formula & symmetry & theory & copper electric field gradient (V$_{zz}$) [×10²¹ V/m²] & electric field gradient asymmetry η at the copper nucleus & absolute value of eQV_zz/h at the copper nucleus [MHz] & frequency of the uppermost Cu NQR line [MHz] \\
\hline
La$_3$Cu$_2$Ga$_4$ & C2/m, #12 & DFT-r2SCAN & 3.70 & 0.07 & 19.7 & 9.86 \\